Simulation summary

Compound & Symmetry & Theory & Result \\
\hline
Ag2Au9Ga4 & P-3m1 & r²SCAN & gallium 4p occupation number per atom 2.4; occupied Ga 4p band center relative to the Fermi level -4.04 eV \\
Ga$_2$SiF$_6$ & Fm$\bar{3}$m & r²SCAN & fluorine 2p occupation number per atom 5.6; F 2p-band center vs. VBM (occupied states) -3.61 eV \\
C$_4$H$_{14}$Li$_2$O$_{12}$P$_4$ & C2/c & r²SCAN+rVV10 & hydrogen 1s occupation number per atom 0.6; H 1s-band center vs. VBM (occupied states) -5.17 eV; carbon 2p occupation number per atom 3.4; C 2p-band center vs. VBM (occupied states) -3.71 eV; phosphorus 3p occupation number per atom 1.3; P 3p-band center vs. VBM (occupied states) -5.00 eV \\
V$_5$O$_{12}$ & P2$_1$/c & r²SCAN+U & vanadium 3d occupation number per atom 2.9; V 3d-band center vs. VBM (occupied states) -4.57 eV; oxygen 2p occupation number per atom 4.7; O 2p-band center vs. VBM (occupied states) -3.68 eV \\
AlPd$_5$Sc & P4/mmm & r²SCAN & scandium 3d occupation number per atom 1.7; occupied Sc 3d band center relative to the Fermi level -2.43 eV; palladium 4d occupation number per atom 9.4; occupied Pd 4d band center relative to the Fermi level -2.69 eV; aluminum 3p occupation number per atom 2.1; occupied Al 3p band center relative to the Fermi level -3.02 eV \\
Pd$_8$BaO$_{16}$ & Pc & r²SCAN & barium 5p occupation number per atom 5.9; occupied Ba 5p band center relative to the Fermi level -12.43 eV; palladium 4d occupation number per atom 7.9; occupied Pd 4d band center relative to the Fermi level -4.71 eV; oxygen 2p occupation number per atom 4.8; occupied O 2p band center relative to the Fermi level -4.56 eV \\
C$_{12}$H$_7$Cl$_4$NO$_2$S & P$\bar{1}$ & r²SCAN+rVV10 & carbon 2p occupation number per atom 2.7; C 2p-band center vs. VBM (occupied states) -5.05 eV; hydrogen 1s occupation number per atom 0.6; H 1s-band center vs. VBM (occupied states) -6.25 eV; oxygen 2p occupation number per atom 4.8; O 2p-band center vs. VBM (occupied states) -3.90 eV \\
Pb$_2$As$_3$O$_6$Cl & Pnma & r²SCAN+rVV10 & arsenic 4p occupation number per atom 1.7; As 4p-band center vs. VBM (occupied states) -3.93 eV; oxygen 2p occupation number per atom 4.9; O 2p-band center vs. VBM (occupied states) -3.33 eV; chlorine 3p occupation number per atom 5.6; Cl 3p-band center vs. VBM (occupied states) -1.59 eV \\